Simulation summary

Task: estimate the LDA result for chalcopyrite CuAlS2 (I-42d).
Answer: unit cell volume 283.8 Å³ and number of formula units Z 4